{"compound": "AlSbTeZn", "space_group": "R3m, No. 160", "system": "uniaxial [1-100] strain of -2%", "method": "DFT-r2SCAN", "avg. transverse strain ε_T [%]": 0.524}
{"compound": "Hf3Rh4Si4", "space_group": "Immm, No. 71", "method": "DFT-r2SCAN", "volume per atom [Å³/atom]": 15.4}
{"compound": "Mg5Au3In", "space_group": "P63/mcm", "method": "DFT-r2SCAN", "reflectance at a wavelength of 450 nm [%]": 76, "reflectance at a wavelength of 550 nm [%]": 81, "reflectance at a wavelength of 633 nm [%]": 82, "reflectance at a wavelength of 650 nm [%]": 82}
{"compound": "ordered Zn5In0.5Ga1.5O8", "space_group": "P2/m, No. 10", "method": "DFT-r2SCAN", "density [g/cm³]": 5.93, "atomization energy per atom [eV per atom]": 4.13}
{"compound": "Sr3NbO6", "space_group": "P21/c", "method": "DFT-r2SCAN", "C44 [GPa]": 50.2, "C55 [GPa]": 41.2, "C66 [GPa]": 46.8, "C15 [GPa]": 7.1, "C25 [GPa]": -16.6, "C35 [GPa]": 13.8}
{"compound": "TaMnTe2", "system": "neutral Te-on-Mn antisite in a sheet, 32-atom cell", "method": "HSEsol", "remark": "doubtful: the k-mesh, or the interpolation on it, may be too coarse", "total spin magnetic moment of the cell [μ_B]": 15.12}
{"compound": "WC(10-10) [P-6m2] on a SrHfO3(010) [Pnma] substrate", "method": "r2SCAN+rVV10", "remark": "this method failed a lab check: work of separation", "ideal work of separation [J m-2]": 1.48}
{"compound": "AlCaF6", "space_group": "Fm-3m, No. 225", "method": "DFT-r2SCAN", "remark": "doubtful", "lowest zone-center optical phonon frequency (negative if imaginary) [cm-1]": 37.55}
{"compound": "BLa3N2O3", "space_group": "Pnma, No. 62", "system": "holes", "method": "HSE06 + SOC", "(S²σ/τ)_max at T = 300 K [×10¹⁰ W/(m K² s)]": 4.8, "(S²σ/τ)_max at T = 600 K [×10¹⁰ W/(m K² s)]": 10, "(S²σ/τ)_max at T = 900 K [×10¹⁰ W/(m K² s)]": 14}
{"compound": "ordered In0.6Ga0.4P0.2As0.8", "space_group": "Imm2, No. 44", "method": "DFT-r2SCAN", "volume per atom [Å³/atom]": 25.6}
{"compound": "HgPd6Te2", "space_group": "I4mm, No. 107", "method": "r2SCAN with the coupling to phonons", "γ (r2SCAN) [mJ/(mol K²)]": 16.59}
{"compound": "FNa2SbSr", "space_group": "P4/mmm, No. 123", "method": "PET-MAD-S 1.6 (machine-learned potential)", "polycrystalline shear modulus in the Voigt-Reuss-Hill approximation [GPa]": 34.41, "aggregate Young's modulus Y (VRH) [GPa]": 80.22, "stiffness matrix element C11 [GPa]": 99.00, "stiffness matrix element C12 [GPa]": 12.59, "stiffness matrix element C13 [GPa]": 13.66, "stiffness matrix element C33 [GPa]": 82.89}
{"compound": "Cu4Ga2Sr3", "space_group": "C2/m, No. 12", "method": "DFT-r2SCAN", "absorption cross section per unit volume of a small sphere in water from 400 to 700 nm [μm²/μm³]": 31, "absorption cross section per unit volume of a small sphere in water from 700 to 1350 nm [μm²/μm³]": 5.0}
{"compound": "ordered Sc0.875Ga0.125N", "space_group": "C2/m, No. 12", "system": "Ga_{Sc}⁰ (site 2 of 4), supercell size: 32 atoms, reference: pure elements", "method": "DFT-PBEsol", "defect formation enthalpy ΔH_f [eV]": 4.11}
{"compound": "Cd0.875Zn0.125GeAs2", "space_group": "I-42d", "system": "random alloy", "method": "DFT-HSE06", "calculated E_g bowing factor [eV]": 0.23}
{"compound": "B4TaTi", "space_group": "P6/mmm, No. 191", "method": "DFT-r2SCAN", "unscreened free-electron (Drude) plasma energy [eV]": 7.10, "lowest volume plasmon energy E_p [eV]": 23.56, "−ε′/ε″ (633 nm)": 0.36, "solar absorptance at zero transmittance [%]": 36, "VLT (10 nm film) [%]": 30, "spectral width of the hyperbolic regime [eV]": 0.00}